| Compound | Space group | Case | Method | Remark | Result | lab value |
|---|---|---|---|---|---|---|
| HfPdZn2 | #216 | - | HSE | - | computed band gap 0.00 eV | - |
| La2YAgS5 | #36 | at 300 kelvin | r²SCAN | - | median speed (heat carriers along the best direction) 1.4 km/s; median lifetime (heat carriers along the best direction) 1.8 ps | - |
| Mg2ZrRh | #99 | - | r²SCAN | - | elastic constant (C11) 107 GPa; elastic constant (C12) 44.4 GPa; elastic constant (C13) 62.4 GPa; elastic constant (C33) 69.4 GPa; elastic constant (C44) 58.4 GPa; elastic constant (C66) 41.9 GPa | - |
| chalcopyrite BeGeP2 | - | start: r²SCAN | G0W0 from r²SCAN | - | least direct gap by G0W0 from r2SCAN 2.09 eV; excess of the least direct gap over the band gap by G0W0 from r2SCAN 0.29 eV | - |
| Ti2RhIrAs2 | #6 | tellurium substitutional on arsenic (Te_As), lattice site 1a (0.37 0 0.12), growth environment most favourable for its incorporation | r²SCAN with HSE06 band edges | further charges may be stable | formation energy with Fermi level at valence band top (charge +1) -0.31 eV; formation energy with Fermi level at valence band top (charge 0) 1.41 eV | - |
| UO2F2 | R-3m | - | r²SCAN | - | energy of formation -3.47 eV/atom | formation enthalpy = -1653 kJ/mol |
| La8As3Te4S | #166 | - | r²SCAN+rVV10 | - | mean Bader basin volume (La) 23.9 Å³; mean Bader basin volume (As) 35.2 Å³; mean Bader basin volume (Te) 42.2 Å³; mean Bader basin volume (S) 30.3 Å³ | - |
| CoNiCu3Al5 | P4mm | (110) surface, 6.2 Å film | GGA-PBEsol | - | net moment 0.00 μB/atom | - |
| Sr2Ni4AlGe3 | #115 | neutral germanium vacancy defect (v_Ge) (4-fold site), 30-atom simulation cell, with respect to the elemental phases | GGA-PBEsol | - | defect formation energy 2.84 eV | - |
| WAl3 | #221 | lattice fixed to that of TiAl3 | HSE | - | lowest optical phonon at the zone centre (negative if imaginary) 171.8 cm⁻¹ | - |
| wurtzite GaN | P63mc | Be on Ga's site next to interstitial Li | r²SCAN | - | binding energy (positive if they attract) (Be_Ga(-1) + Li_i(+1) → Be_Ga–Li_i(0)) 0.84 eV | - |
| Y3Sc2InN6 | P2/m | - | HSE | - | computed band gap 1.57 eV | - |
| C16H12FeN8 | #15 | - | r²SCAN+rVV10 | - | energy above hull 224 meV/atom; cohesive energy 5.22 eV/atom; density 1.56 g/cm³ | - |
| BaIrGe | #129 | (100) surface plane, 6.3 Å slab | HISS+SOC | - | computed band gap 0.00 eV | - |
| wolframite-type ScTaO4 | P2/c | Cl on O's site, site 4g at 0.24 0.12 0.59 | r²SCAN with HSE06 band edges | further charges may be stable | unpaired electrons (charge +1) 0.00; unpaired electrons (charge 0) 1; unpaired electrons (charge -1) 0.00 | - |
| Au2InAsSe4 | #1 | - | r²SCAN+rVV10 | - | shear modulus 11.1 GPa; Young's modulus 28.9 GPa; Poisson ratio 0.30; density 7.37 g/cm³; hydrostatic bulk modulus 17.8 GPa; universal anisotropy index 8.3 | - |
| Cu2CdSiSe4 | #31 | - | an optimally tuned hybrid (PBE-based) | - | tuned share of exact exchange at short range 26.6 %; spread of the Wannier function that it's tuned on 4.34 Å² | - |
| MgBe5S2Te4 | #156 | -1.5% uniaxial strain parallel to [0001] | CHGNet 0.3.0+D3(BJ) (machine-learned potential) | - | energy relative to the unstrained cell 1.106 meV/atom; uniaxial stress, positive in tension -1.128 GPa | - |
| CsKTi2O12I2 | C2 | +2.4% biaxial strain in the (001) plane | DSH | - | computed band gap 5.69 eV | - |
| glaserite-type K3TmV2O8 | - | - | r²SCAN | - | mean Bader basin volume (K) 19.3 Å³; mean Bader basin volume (Tm) 12.2 Å³; mean Bader basin volume (V) 7.5 Å³; mean Bader basin volume (O) 17.3 Å³ | - |
| Mg2TeSe | #8 | tellurium self-interstitial (Te_i) | DD-RSH-CAM | - | transition level above valence band (+2/0) 1.14 eV; transition level below conduction band (+2/0) 2.61 eV | - |
| Y2AgZn2 | #12 | - | r²SCAN | - | shear modulus 26.1 GPa; Young's modulus 69.6 GPa; Poisson ratio 0.34; density 6.30 g/cm³; hydrostatic bulk modulus 70.3 GPa; universal anisotropy index 0.31 | - |
| Mg3VO4 | #139 | temperature: 300 | Boltzmann equation in r²SCAN+U | without scattering by spins | mean lattice thermal conductivity in r2SCAN+U at 300 K 40.3 W/(m K); lattice thermal conductivity in its worst direction at 300 K by the Boltzmann equation in r2SCAN+U 37.69 W/(m K); ratio of the best direction's lattice thermal conductivity to the worst's at 300 K by the Boltzmann equation in r2SCAN+U 1.11 | - |
| MgRhIn4 | I4/mcm | - | r²SCAN | - | unscreened plasma energy of free electrons 4.40 eV; least unscreened plasma energy over polarisations 4.13 eV; lowest plasmon 12.17 eV; plasmonic quality −ε1/ε2 at 633 nm 0.09; sunlight absorbed by an opaque piece 36 %; daylight through a 10 nm film 20 % | - |